The (001) surface of Ti4Os3Be (space group P4/mmm) was studied in r²SCAN, where its E_surf equals 2.64 J/m^2.

Within r²SCAN, CaMg₄Au intermetallic (space group No. 51) is found to have an elastic constant C11 of 59.4 GPa, an elastic constant C12 of 37.4 GPa, an elastic constant C13 of 28.4 GPa, an elastic constant C22 of 57.7 GPa, an elastic constant C23 of 33.2 GPa and an elastic constant C33 of 68.6 GPa.

gallium aluminum nitride (GaAl₂N₃) (space group No. 44) was studied in r²SCAN+D3(BJ)-ATM, where its static dielectric constant κ equals 8.5.

Within r²SCAN+U, beryllium manganese oxide (BeMnO₃) (space group No. 148) is found to have a calculated E_g of 2.84 eV.